- GdMnB<sub>4</sub> (Pbam, no. 55): r²SCAN nearest neighbours (B–B) 1.71 Å, nearest neighbours (Mn–B) 2.24 Å, nearest neighbours (Gd–B) 2.61 Å
- cubic Rb<sub>2</sub>S: r²SCAN+rVV10 and r²SCAN electron Frohlich coupling 2.11, electron polaron binding 57 meV, electron polaron mass 0.53 m_e, hole Frohlich coupling 7.25, mean longitudinal polar phonon 26 meV
- Zr<sub>8</sub>Co<sub>2</sub>C (C2/m, no. 12): r²SCAN mean Bader charge (Zr) 0.78 e, mean Bader charge (Co) -2.01 e, mean Bader charge (C) -2.22 e
- NaS2 (I-42d): r²SCAN with HSE06 band edges (remark: only lower bounds) p type limit above valence band 0.18 eV
- AgZnF<sub>6</sub> (R-3, no. 148): r²SCAN field gradient Vzz (F) 25.3 ×10²¹ V/m², field gradient's asymmetry (F) 0.17
- PdZrSb2, (100) film, about 8 Å thick (on the ordered crystal's own axes), with Sn for the outermost Sb: r²SCAN work function 4.28 eV
- Sr6Bi3As (P21/c): HSE06 theoretical band gap 0.82 eV
- SrMgO<sub>2</sub> (Pnma, no. 62): r²SCAN + spin-orbit coupling r2SCAN gap with the coupling 4.38 eV